DFT results

When NiPt2Rh2 in No. 139 is calculated with r2SCAN, the magnetic moment is 0.19 Bohr magnetons per atom.
When a (110)-oriented Al4MnRh5 surface in No. 123 (Al4MnRh5 termination above Al4MnRh5) is calculated with r2SCAN, the mean tensile surface stress (τ11 + τ22)/2 is 2.8 N/m.